Calculated properties

crystal  symmetry  theory  result
ordered Sn0.25Ge0.75Se  No. 6  r²SCAN+rVV10  calculated least direct gap slope with log volume 1.77 eV; hydrostatic bulk modulus 26.7 GPa
BaY6Si3B6O24F2  P3m1  r²SCAN  calculated least direct gap slope with log volume -3.58 eV; hydrostatic bulk modulus 147 GPa
Bi2CoRuO8  No. 65  r²SCAN+U  calculated least direct gap slope with log volume -3.10 eV; log moment slope with log volume 0.75; hydrostatic bulk modulus 154 GPa
SrMo2(PO4)3  No. 2  r²SCAN+U  calculated least direct gap slope with log volume -1.92 eV; log moment slope with log volume 0.00; hydrostatic bulk modulus 51.3 GPa